First-principles data

Calculations on tetragonal Bi2Ca2SSc2 (I4/mmm, #139) with r2SCAN+rVV10 yield a ΔEf of -1.24 eV atom⁻¹.

With r2SCAN, we obtain for monoclinic SSc2Se2 (C2/m, #12) a ΔEf of -1.98 eV atom⁻¹.

With vdW-DF3-opt1, we obtain for tetragonal AgAuIn6La2 (P4mm, #99) (SL with (m, n) = (1, 1)) a ΔEf of -0.44 eV atom⁻¹.

Calculations on orthorhombic Ga3Ir2La (Cmcm, #63) with r2SCAN yield a ΔEf of -0.75 eV atom⁻¹.

Calculations on monoclinic CoFe2O6Pa (Pc, #7) with r2SCAN+U yield a ΔEf of -2.27 eV atom⁻¹.

With PET-OMAD-S (machine-learned potential), we obtain for CsKMgPb (P21/m) a ΔEf of -0.14 eV atom⁻¹.

With r2SCAN+D3(BJ), we obtain for tetragonal HfLaNaO4 (P4/nmm, #129) a ΔEf of -3.34 eV atom⁻¹.

Calculations on cubic RuTi2W (Fm-3m, #225) with MS-B86bl yield a ΔEf of -0.30 eV atom⁻¹.

With r2SCAN+rVV10, we obtain for monoclinic Ca5SnTe6 (C2/m, #12) a ΔEf of -1.63 eV atom⁻¹.

Calculations on cubic AlSbY4 (F-43m, #216) with r2SCAN yield a ΔEf of -0.59 eV atom⁻¹.

Calculations on monoclinic Ba5LaO6 (C2/m, #12) with r2SCAN yield a ΔEf of -2.83 eV atom⁻¹.

Calculations on trigonal Ge2Sr (P-3m1, #164) with r2SCAN yield a ΔEf of -0.57 eV atom⁻¹.

With r2SCAN+rVV10, we obtain for monoclinic At4Ba4Sn (C2/m, #12) a ΔEf of -1.48 eV atom⁻¹.

Calculations on tetragonal N2ScY (I4_1/amd, #141) with LDA (remark: doubtful: it includes the strain energy of another functional's geometry) yield a ΔEf of -2.13 eV atom⁻¹.

With MACE-MPA-0 (machine-learned potential), we obtain for CaIrPtSi2 (I-4m2) a ΔEf of -0.89 eV atom⁻¹.

Experimentally, O5PV (phase not stated) has a formation enthalpy of -1658.5 kJ/mol (298 K). Calculations on monoclinic O5PV (P2_1/c, #14) with r2SCAN yield a ΔEf of -2.43 eV atom⁻¹.

Calculations on monoclinic C10H10N12O2Zn (P2_1/c, #14) with r2SCAN+rVV10 yield a ΔEf of -0.08 eV atom⁻¹.

With r2SCAN, we obtain for ZrPd2In2 (Pmmn) a ΔEf of -0.62 eV atom⁻¹.

Calculations on monoclinic CuO5Ti2 (C2/c, #15) with r2SCAN yield a ΔEf of -2.63 eV atom⁻¹.

With r2SCAN+rVV10, we obtain for CsGeH (P21/m) a ΔEf of -0.26 eV atom⁻¹.

With r2SCAN, we obtain for monoclinic CdCu2S3SeSi (Cm, #8) a ΔEf of -0.60 eV atom⁻¹.

Calculations on tetragonal HfMgZn (I4mm, #107) with PET-OMat-S (machine-learned potential) yield a ΔEf of -0.07 eV atom⁻¹.

Calculations on tetragonal CoMoNi2Si5 (I-4m2, #119) with PBEsol yield a ΔEf of -0.38 eV atom⁻¹.

With r2SCAN+U, we obtain for Li2AcNpF8 (I-4) a ΔEf of -3.93 eV atom⁻¹.

With r2SCAN+rVV10, we obtain for trigonal Cl6Na2V (P-3, #147) a ΔEf of -1.74 eV atom⁻¹.

With r2SCAN+rVV10, we obtain for triclinic C14H14N2O2S2 (P-1, #2) a ΔEf of -0.12 eV atom⁻¹.

Calculations on SrAl2Se2S2 (Cccm) with r2SCAN+rVV10 yield a ΔEf of -1.58 eV atom⁻¹.

When As2Cu3O8 (P21/c) is measured, the formation enthalpy is -1522.6 kJ/mol (298 K). Calculations on lammerite (As2Cu3O8) with r2SCAN+U yield a ΔEf of -1.18 eV atom⁻¹.

Calculations on CsRbZnI4 (P21/m) with r2SCAN+rVV10 yield a ΔEf of -1.33 eV atom⁻¹.

Calculations on tetragonal Br2CsRb (P4/mmm, #123) with r2SCAN+rVV10 yield a ΔEf of -2.02 eV atom⁻¹.

Calculations on monoclinic F5GeH (Cc, #9) with r2SCAN+rVV10 yield a ΔEf of -2.28 eV atom⁻¹.

Calculations on rhombohedral Cu3IK2S2 (R-3m, #166) with r2SCAN+rVV10 yield a ΔEf of -0.84 eV atom⁻¹.